Computed values

When hexagonal BeTaB (space group P$\bar{6}$m2) is calculated with G0W0@r2SCAN, the hot-electron lifetime at 2 eV (G0W0) is 25.4 fs, the electron inelastic mean free path λ at 2 eV in the G0W0 approximation is 21.2 nm and the electron inelastic mean free path λ at 5 eV in the G0W0 approximation is 2.7 nm.
When Th3P4-type La$_{3}$Se$_{4}$ is calculated with G0W0@r2SCAN, the hot-electron lifetime at 2 eV (G0W0) is 0.8 fs, the electron inelastic mean free path λ at 2 eV in the G0W0 approximation is 0.1 nm and the electron inelastic mean free path λ at 5 eV in the G0W0 approximation is 0.2 nm.
We ran G0W0@r2SCAN on cubic Sc$_{3}$NCl$_{3}$ (space group I4$_{1}$32) (start: r²SCAN) and found that its hot-electron lifetime at 2 eV (G0W0) is 2.8 fs, its electron inelastic mean free path λ at 2 eV in the G0W0 approximation is 0.3 nm and its electron inelastic mean free path λ at 5 eV in the G0W0 approximation is 0.2 nm.
When Cu3Sb (space group Fm-3m) is calculated with G0W0@r2SCAN, the hot-electron lifetime at 2 eV (G0W0) is 12.4 fs, the electron inelastic mean free path λ at 2 eV in the G0W0 approximation is 13.5 nm, the electron inelastic mean free path λ at 5 eV in the G0W0 approximation is 3.5 nm, the hot-hole lifetime at 2 eV (G0W0) is 16.2 fs and the hot-hole inelastic mean free path λ$_{h}$ at 2 eV from one-shot GW is 10.0 nm.
We ran G0W0@r2SCAN on orthorhombic IrRhV$_{2}$ (space group Amm2) (start: r²SCAN) and found that its hot-electron lifetime at 2 eV (G0W0) is 3.8 fs, its electron inelastic mean free path λ at 2 eV in the G0W0 approximation is 1.0 nm, its hot-hole lifetime at 2 eV (G0W0) is 7.9 fs, its hot-hole inelastic mean free path λ$_{h}$ at 2 eV from one-shot GW is 3.2 nm and its electron inelastic mean free path λ at 5 eV in the G0W0 approximation is 1.0 nm.
When cubic In$_{2}$CdMg (space group F$\bar{4}$3m) is calculated with G0W0@r2SCAN, the hot-electron lifetime at 2 eV (G0W0) is 10.5 fs, the electron inelastic mean free path λ at 2 eV in the G0W0 approximation is 16.1 nm, the electron inelastic mean free path λ at 5 eV in the G0W0 approximation is 3.4 nm, the hot-hole lifetime at 2 eV (G0W0) is 8.7 fs and the hot-hole inelastic mean free path λ$_{h}$ at 2 eV from one-shot GW is 10.7 nm.
When Ta3ReC2 (space group P4mm) is calculated with G0W0@r2SCAN, the hot-electron lifetime at 2 eV (G0W0) is 11.5 fs, the electron inelastic mean free path λ at 2 eV in the G0W0 approximation is 4.0 nm, the electron inelastic mean free path λ at 5 eV in the G0W0 approximation is 0.8 nm, the hot-hole lifetime at 2 eV (G0W0) is 12.9 fs and the hot-hole inelastic mean free path λ$_{h}$ at 2 eV from one-shot GW is 4.5 nm.